AuS3O9F3 (P21/c) by r2SCAN+rVV10 -> theoretical smallest direct gap including spin–orbit coupling (SOC) 2.09 eV
NaLi2Mg2SbO6 (C2/m) by r2SCAN -> theoretical smallest direct gap including spin–orbit coupling (SOC) 4.62 eV
NaSbBr4 (C2/c) by r2SCAN+rVV10 -> theoretical smallest direct gap including spin–orbit coupling (SOC) 2.83 eV
Na2UO6Te (R3) by r2SCAN -> theoretical smallest direct gap including spin–orbit coupling (SOC) 1.05 eV